Simulation summary

| Compound | Symmetry | System | Method | Remark | Result |
|---|---|---|---|---|---|
| BaFS2Sb | P-1, #2 | - | r²SCAN+rVV10 | - | CBM effective mass 0.58 m_0 |
| Nb2SeS3 | P3m1 | - | r²SCAN+rVV10 | metallic, and in good metals electrons carry most of the heat | bulk modulus divided by modulus of rigidity 1.67; longitudinal elastic wave velocity (vl) 4.28 km s⁻¹; S-wave velocity VS 2.47 km s⁻¹; vm 2.74 km s⁻¹; ΘD 299 K; κL,min 0.69 W/(m K) |
| Ho2S4Sr | Pnma, #62 | - | r²SCAN shifted to the HSE06 gap | - | static refractive index n(0) 2.33; ε_inf 5.45; refractive index at 589 nm 2.45; optical anisotropy Δn in the long-wavelength limit 0.052; birefringence at 589 nm 0.064; lowest photon energy with direct absorption coefficient α_dir ≥ 1 μm⁻¹ 3.48 eV |
| AgP2S6Sc | P-31c, #163 | As at the S position (AsS) | HSE06 | - | E(+/0) - E_VBM 0.41 eV; donor ionization energy (+/0) 2.55 eV; acceptor ionization energy (0/-) 1.38 eV; E_CBM - E(0/-) 1.59 eV |
| AsBrGd2I | P3m1, #156 | - | r²SCAN+rVV10 | - | total magnetic moment per atom 0.00 μ_B/atom |
| Ga4S3SeTe2 | Cm, #8 | - | WC | doubtful: it includes the strain energy of another functional's geometry | excess enthalpy over a mechanical mixture of I41md Ga2Se2Te and I41md Ga2S2Te 0.076 meV atom⁻¹ |
| Ge2Pt7Sn | I4/mmm, #139 | - | r2SCAN | - | K0 209 GPa |
| Ti2W | I4/mmm, #139 | - | r2SCAN | - | product of resistivity and electron mean free path along the least favourable axis 15.0 ×10⁻¹⁶ Ω m²; current spin polarisation P 25 % |